DFT results

OsTlOCl4 (space group C2/m) by LDA → conventional cell volume (14 atoms) 282.8 Å³